First-principles data

At the r2SCAN level, K₂Cu₃InF₁₂ (C2/m) shows a mean K Bader volume of 22.0 Å3, a mean Cu Bader volume of 8.5 Å3, a mean In Bader volume of 11.4 Å3 and a mean F Bader volume of 14.9 Å3.

According to r2SCAN+U, Sr₂MnHfO₆ (C2/m) has a mean Sr Bader volume of 15.7 Å3, a mean Mn Bader volume of 6.5 Å3, a mean Hf Bader volume of 9.5 Å3 and a mean O Bader volume of 12.6 Å3.